First-principles data

PBEsol predicts that Ni2AgSi in Fm-3m has a near-Fermi-level density of states (DOS, window half-width ≈ 0.2 eV) of 0.535 states/eV per atom and a mean Fermi speed of 6.141 10⁵ m/s.